Calculated properties

Crystal; Symmetry; System; Functional; Remark; Average volume per atom [A^3/atom]
LaMnSiN; P4/nmm; -1.2% uniaxial strain along [001]; PET-OMat-S (machine-learned potential); -; 15.7
tetragonal La2FePt3As4; P-4m2; -; r²SCAN; -; 19.5
rhombohedral Mo6AgSe8; R-3; -; HSE06; -; 20.9
trigonal Ti4SeTe7; P3m1; -; r²SCAN+rVV10; -; 27.4
trigonal RbAgSiF6; P312; -; PBEsol; -; 17.4
Nb4Mn2Si5; Ibam; -; r²SCAN; -; 14.5
MgLuCu2; Fm-3m; -; r²SCAN; -; 17.2
MnFe3Co2Pt4; Pmm2; -; PBEsol; doubtful; 12.8